Crystal  Space group  Functional  DOS at E$_{F}$ [per eV per atom]
Al1 Ti1 V1  C2/m, monoclinic  DFT-r2SCAN  0.50
In1 O1 Y3  P6$_{3}$/mmc, hexagonal  DFT-r2SCAN  0.49